With PBEsol+U+V, we obtain for monoclinic F₄FeO₄P₂ (space group C2) a d character of the VBM (PBEsol+U+V) of 31 %, an average linear-response Hubbard U of 8.10 eV and a linear-response inter-site V averaged over the ligands of 1.66 eV.
With PBEsol+U+V, we obtain for monoclinic FeO₇S₂ (space group C2) a d character of the VBM (PBEsol+U+V) of 8 %, an average linear-response Hubbard U of 8.24 eV and a linear-response inter-site V averaged over the ligands of 1.40 eV.